Calculated properties

When Nb4VRu3 (Cmmm, #65) is calculated with PET-OMat-S (machine-learned potential), the cell volume V (16 atoms) is 255.8 Å³. When Ge3Si (R-3m, #166) is calculated with DFT (PBEsol), the cell volume V (hexagonal axes) is 528.5 Å³ and the number of formula units Z is 6. We ran r2SCAN+rVV10 on Ir2Ag5 (C2/m, #12) and found that its cell volume V (Z = 2) is 226.9 Å³. When Al2Sc2InN5 (C2/m) is calculated with DFT (LDA), the cell volume V (20 atoms) is 202.5 Å³ and the volume per atom is 10.12 Å³. We ran DFT (PBEsol) on Sr2AsI (R-3m, #166) and found that its cell volume V (hexagonal axes) is 415.7 Å³ and its number of formula units Z is 3. We ran DFT (r2SCAN) on Pt2Au2IrO5 (P4/mbm, #127) and found that its cell volume V (20 atoms) is 274.8 Å³. We ran r2SCAN+rVV10 on KMgAs (P4/nmm) and found that its cell volume V (6 atoms) is 158.0 Å³. We ran optPBE-vdW on HgF (I4/mmm, #139) and found that its cell volume V (8 atoms) is 158.5 Å³. When Sn3GeSi8 (P1, #1) is calculated with DFT (PBEsol), the cell volume V is 280.3 Å³, the number of atoms in the cell is 12 and the volume per atom is 23.36 Å³. When Au4O3S3 (C2, #5) is calculated with DFT (LDA), the cell volume V (20 atoms) is 324.8 Å³ and the volume per atom is 16.24 Å³. When orthorhombic MgSiN2 is calculated with SevenNet-0 (machine-learned potential), the cell volume V (Z = 4) is 173.6 Å³. We ran r2SCAN+U on CaMnTi8(PO4)12 (R-3, #148) and found that its cell volume V (hexagonal axes) is 2694 Å³ and its number of atoms in the cell is 210. When SnGe3Si6 (Imm2, #44) is calculated with GFN1-xTB (tight binding), the cell volume V (20 atoms) is 469.4 Å³ and the volume per atom is 23.47 Å³. We ran PET-OMat-S (machine-learned potential) on TaNbP2 (C2) and found that its cell volume V is 385.1 Å³ and its number of atoms in the cell is 24. When tetragonal ZrOS is calculated with DFT (PBEsol), the cell volume V (Z = 2) is 80.54 Å³. When Ge2Hg2STe3 (P4/mmm, #123) is calculated with DFT (r2SCAN), the cell volume V is 212.4 Å³ and the number of atoms in the cell is 8. We ran DFT (r2SCAN) on MgHfZnGa (Pmmm) and found that its cell volume V is 69.29 Å³, its number of formula units Z is 1 and its volume per atom is 17.32 Å³. When ZrWN2 (P-6m2, #187) is calculated with PET-OMAD-S (machine-learned potential), the cell volume V (Z = 1) is 50.18 Å³. When ScRu4Ga4 (I4mm) is calculated with DFT (r2SCAN), the cell volume V is 257.9 Å³ and the number of formula units Z is 2. We ran B3LYP on TiOBr (Pmmn, #59) (remark: it relaxed far from the starting structure) and found that its cell volume V (Z = 2) is 177.4 Å³. We ran r2SCAN+rVV10 on Nb2(PO4)3 (R-3c) and found that its cell volume V (hexagonal axes, Z = 6) is 1447 Å³. We ran DFT (r2SCAN) on MgZnGeO4 (Cm, #8) and found that its cell volume V (Z = 4) is 331.9 Å³. We ran hybrid DFT (HSE06) on Cu2ZnO2 (C222, #21) and found that its cell volume V (Z = 2) is 124.1 Å³ and its volume per atom is 12.41 Å³. We ran DFT (r2SCAN) on 3R β-CuCNS and found that its cell volume V (hexagonal axes) is 203.3 Å³, its number of formula units Z is 3 and its volume per atom is 16.94 Å³. When PbCdSeTe (P3m1, #156) is calculated with DFT (PBE), the cell volume V (4 atoms) is 155.0 Å³. When Nb2VSn (Ama2) is calculated with PET-OMat-S (machine-learned potential), the cell volume V is 285.6 Å³ and the number of formula units Z is 4. We ran DFT (PBEsol) on CoPdNi2 (I-4m2, #119) and found that its cell volume V is 92.17 Å³ and its number of atoms in the cell is 8. When Mo16Ga5Al7B16 (Cmm2, #35) is calculated with DFT (r2SCAN), the cell volume V is 1006 Å³ and the number of atoms in the cell is 88. We ran DFT (r2SCAN) on Sm3MnPO3Te (P4/nmm, #129) and found that its cell volume V is 339.7 Å³ and its number of atoms in the cell is 18. We ran r2SCAN+U on ZnAlVO4 (Imma, #74) and found that its cell volume V (28 atoms) is 281.4 Å³. When PdPt3Se4S4 (P-1) is calculated with DFT (PBEsol), the cell volume V (Z = 1) is 253.3 Å³. When Fe2Co3Pd2 (C2/m) is calculated with HISS (remark: doubtful: it relaxed to a cell whose proportions differ from the given one's by over 8%), the cell volume V is 193.6 Å³, the number of atoms in the cell is 14 and the volume per atom is 13.83 Å³.